zinc-blende BN, substitutional O on the N site (O$_\text{N}$); DD-RSH-CAM (remark: further charges may be stable); emission width at 300 K (hole capture at charge 0) 0.72 eV
SrLaSbTe (R3m), C on Sb's site; r2SCAN+rVV10 with HSE06 band edges (remark: further charges may be stable); emission width at 300 K (electron capture at charge 0) 0.31 eV
takedaite (Ca$_3$(BO$_3$)$_2$), substitutional Ge on the B site (Ge$_\text{B}$); r2SCAN with HSE06 band edges (remark: further charges may be stable); emission width at 300 K (electron capture at charge 0) 0.79 eV
GeSi$_2$O$_6$ (C2/c, No. 15), substitutional Sb on the Ge site (Sb$_\text{Ge}$); r2SCAN with HSE06 band edges; emission width at 300 K (hole capture at charge 0) 0.84 eV
Cs$_3$Y(PO$_4$)$_2$ (P2$_1$, No. 4), substitutional N on the O site (N$_\text{O}$), at (0.48, 0.8, 0.21), Wyckoff 2a; r2SCAN with HSE06 band edges; emission width at 300 K (electron capture at charge 0) 0.77 eV
LiAuF4 (C2/c), Eu on Li's site; r2SCAN with HSE06 band edges; emission width at 300 K (electron capture at charge +2) 0.42 eV
Ca3Al2N4 (C2/c), Ca on Al's site; r2SCAN with HSE06 band edges (remark: further charges may be stable); emission width at 300 K (electron capture at charge 0) 0.56 eV
ScVO2(SeO3)2 (P21/c), Sc on V's site; r2SCAN with HSE06 band edges (remark: further charges may be stable); emission width at 300 K (hole capture at charge -2) 0.58 eV
KLiYF$_5$ (P2$_1$/c, No. 14), substitutional Ba on the K site (Ba$_\text{K}$); r2SCAN with HSE06 band edges; emission width at 300 K (hole capture at charge 0) 0.79 eV
Ca$_2$Zr$_3$O$_8$ (C2/m, No. 12), substitutional F on the O site (F$_\text{O}$), Wyckoff 4i, at 0.4 0 0.57 in direct coordinates; r2SCAN with HSE06 band edges (remark: further charges may be stable); emission width at 300 K (hole capture at charge 0) 0.69 eV
K3P6N11 (P4132), C on N's site, site 8c at 0.2 0.2 0.2; r2SCAN with HSE06 band edges; emission width at 300 K (electron capture at charge 0) 0.75 eV
LiNbCl$_6$ (R$\bar{3}$, No. 148), substitutional Mg on the Li site (Mg$_\text{Li}$); r2SCAN+rVV10 with HSE06 band edges (remark: further charges may be stable; The perfect crystal gains by a distortion that a defect or a carrier set off in another calculation, so it is probably unstable at 0 K, and these numbers are for the undistorted form); emission width at 300 K (hole capture at charge 0) 0.41 eV